First-principles data

Q: What does a learned potential, harmonic, at constant volume, on a structure that the potential relaxed and DFT didn't give for sodium gold fluoride (NaAuF4) (I4/mcm, tetragonal) (element: Na)?
A: The harmonic vibrational heat capacity at T = 298 K using a machine-learning force field (MLFF) is 126.0 J/(mol K).

Task: estimate the PBEsol, quasi-harmonic to first order, at constant pressure result for L12 Al3Sc.
Answer: molar heat capacity Cp at 300 K using the PBEsol functional 91.6 J/(mol K)

Task: estimate the PET-MAD, harmonic, on a structure that the potential relaxed and DFT didn't result for intermetallic YCu3Zn2 (P6/mmm, hexagonal) (element: Y).
Answer: upper-to-lower edge frequency ratio of the lowest phonon band gap (machine-learning potential, 1 if no gap) 1, EZP (ML potential) 27.1 meV atom⁻¹, S_vib (298 K, MLIP) 219.0 J/(mol K), average vibrational frequency of Y from a machine-learning potential 115 cm^-1, force constant averaged over Y atoms (ML potential) 85 N/m and one-dimensional root-mean-square displacement of yttrium at 0 K (MLIP) 0.0455 Å

Task: estimate the DFT-PBEsol result for CdGe2MgO6 (R3, rhombohedral).
Answer: mean high-frequency relative permittivity 4.113, mean linear expansion coefficient α at 300 K 7.888 ppm/K, mode-averaged Grüneisen parameter at T = 300 K 1.312, heat capacity at constant pressure (300 K) 188.2 J/(mol K), 298.15 K entropy 171.4 J/(mol K) and direction-averaged n(0) 2.028

Q: What does PET-MAD, quasi-harmonic to first order, at constant pressure (on a structure that the potential relaxed and DFT didn't) give for Cd3GeSe5 (C2221, orthorhombic)?
A: The molar heat capacity Cp at 300 K using a machine-learning force field is 216.0 J/(mol K).

Q: What does DFT-PBEsol give for B1 BrNa?
A: The mean linear expansion coefficient α at 300 K is 40.08 ppm/K, the mode-averaged Grüneisen parameter at T = 300 K is 1.679, the heat capacity at constant pressure (300 K) is 51.52 J/(mol K) and the 298.15 K entropy is 86.38 J/(mol K).
Experiment gives it a linear thermal expansion coefficient of 43 10⁻⁶/K (NaCl type), a Grüneisen parameter of 1.57 (298 K), a heat capacity of 51.38 J/(mol K) (298 K) and a standard entropy of 83.7 J/(mol K) (B1, 298 K).

Q: What does PBEsol, quasi-harmonic to first order, at constant pressure give for Ta2MoB2 (P4/mbm)?
A: The molar heat capacity Cp at 300 K using the PBEsol functional is 99.5 J/(mol K).

Q: What does PBEsol, quasi-harmonic to first order, at constant pressure give for SmB2C2 (P4/mbm)?
A: The molar heat capacity Cp at 300 K using the PBEsol functional is 72.5 J/(mol K).

Task: estimate the PBEsol, harmonic, at constant volume result for sodium ruthenium arsenide (NaRuAs) (P4/nmm, tetragonal).
Answer: vibrational heat capacity at 298 K from PBEsol harmonic phonon calculations 69.9 J/(mol K)

Task: estimate the a learned potential, quasi-harmonic to first order, at constant pressure, on a structure that the potential relaxed and DFT didn't result for B2BeC2 (P212121, orthorhombic).
Answer: molar heat capacity Cp at 300 K using a machine-learning force field 55.5 J/(mol K)

Q: What does PBEsol, harmonic give for rubidium dysprosium copper selenide (RbDy2CuSe4) (Cmcm, orthorhombic)?
A: The PBEsol vibrational entropy S_vib at 298 K is 332.0 J/(mol K), the PBEsol frequency of the softest cell-doubling mode (negative values denote imaginary modes) is 19 cm^-1, the highest Γ-point phonon frequency without LO-TO splitting (PBEsol) is 208 cm^-1, the average phonon frequency (PBEsol) is 120 cm^-1, the zero-point vibrational energy calculated with PBEsol is 22.4 meV atom⁻¹ and the ω_upper/ω_lower for the first phonon band gap (PBEsol, 1 if none) is 1.

Task: estimate the DFT-PBEsol result for gallium arsenide (GaAs).
Answer: mean linear expansion coefficient α at 300 K 6.199 ppm/K, mode-averaged Grüneisen parameter at T = 300 K 0.756, heat capacity at constant pressure (300 K) 46.72 J/(mol K) and 298.15 K entropy 66.08 J/(mol K)
As measured, it has a linear thermal expansion coefficient of 5.8 10⁻⁶/K (undoped), a Grüneisen parameter of 0.75 (high-temperature value, thermal expansion), a heat capacity of 50.6 J/(mol K) (zincblende, 300 K) and a standard entropy of 64.2 J/(mol K) (zincblende, 298.15 K).